Computed values

## tetragonal NiRh₄Al₃ [P4/mmm]
DFT (r2SCAN) results
E_above_hull: 5 meV per atom
crystal binding energy relative to isolated atoms: 5.53 eV/atom
density of states at the Fermi level: 0.23 per eV per atom
unrenormalized Sommerfeld coefficient γ0: 4.40 mJ/(mol K²)
volumetric mass density: 8.78 g/cm^3